1. La2PtAl6Ge4 in R-3m, #166: r²SCAN DOS at E_F with SOC 0.23 per eV per atom
2. Ta5Ga2Ge in I4/mcm, #140: r²SCAN DOS at E_F with SOC 0.61 per eV per atom
3. Li3SmBi2 in P-3m1, #164: r²SCAN DOS at E_F with SOC 0.08 per eV per atom
4. V14WAl in Cmmm: r²SCAN DOS at E_F with SOC 1.01 per eV per atom, SOC-corrected cohesive energy 4.81 eV per atom
5. ZrCo4Pt in F-43m, #216: r²SCAN DOS at E_F with SOC 1.12 per eV per atom, SOC-corrected cohesive energy 5.19 eV per atom
6. silver(I) telluride in P42_12, #90: r²SCAN+rVV10 DOS at E_F with SOC 0.017 per eV per atom
7. Mg4Rh2AgAu in R-3m, #166: r²SCAN DOS at E_F with SOC 0.43 per eV per atom
8. WRhPd in Cmcm, #63: r²SCAN DOS at E_F with SOC 0.60 per eV per atom